Calculated properties

Q: What does r2SCAN meta-GGA give for K3CuF6 (P21/c) (remark: the magnetic order is undecided)?
A: The largest local moment is 1.22 Bohr magnetons, the magnetization is 0.00 T and the lowest energy among non-FM spin configurations, referenced to FM is 0.0 meV per magnetic atom.

Q: What does r2SCAN meta-GGA give for Ra3CeNiO6 (R-3c, no. 167)?
A: The largest local moment is 1.60 Bohr magnetons, the magnetization is 0.00 T and the lowest energy among non-FM spin configurations, referenced to FM is -1 meV per magnetic atom.